[PBEsol] Rh2Mg (P6_3/mmc): volume of the conventional unit cell = 186.2 Å³, number of atoms in the cell = 12
[LDA] Bi2Mg2NaRb (P4mm): unit cell volume = 188.5 Å³, number of formula units Z = 1